DFT results

| formula | space group | method | result |
|---|---|---|---|
| orthorhombic In2SnPb | #22 | r²SCAN | volume of the unit cell (16 atoms) 448.2 Å³ |
| NbS2Cl2 | C2/m | r2SCAN-L | volume of the unit cell (Z = 4) 455.2 Å³ |
| Cu3Au-type MnPt3 | - | OFR2 | volume of the unit cell (Z = 1) 58.69 Å³ |
| HfZr3Ir4Ni4 | Cm | r2SCAN+rVV10 | volume of the unit cell (24 atoms) 375.4 Å³ |